Within SevenNet-0 (machine-learned potential), Al₈Co₃Ir₅ [Amm2] is found to have a volume of the conventional unit cell (Z = 2) of 413.8 Å³.
Within r2SCAN+D3(BJ)-ATM, Ge₂V [P6₂22] is found to have a volume of the conventional unit cell of 128.2 Å³ and a number of atoms in the cell of 9.